Calculated properties

r2SCAN+rVV10 gives lithium thallium aluminum selenide (Li2TlAlSe4) (I-4, tetragonal) a hull distance of 0.0 meV/atom, a cohesion energy of 3.50 eV per atom, a crystal density of 4.70 g/cm³ and a formation enthalpy with spin-orbit coupling of -0.982 eV per atom. r2SCAN+rVV10 predicts that W3Te2Se2S2 (P3m1, trigonal) has a hull distance of 81 meV/atom, a cohesion energy of 5.11 eV per atom, a crystal density of 8.66 g/cm³ and a formation enthalpy with spin-orbit coupling of -0.441 eV per atom.